r²SCAN+rVV10 gives NdRbTe2 [R-3m] a mean on-site interatomic force constant (IFC) for Rb of 31 N/m, a mean on-site interatomic force constant (IFC) for Nd of 91 N/m and a mean on-site interatomic force constant (IFC) for Te of 70 N/m.
r2SCAN gives Ag2S [Cmcm] a mean on-site interatomic force constant (IFC) for Ag of 60 N/m and a mean on-site interatomic force constant (IFC) for S of 112 N/m.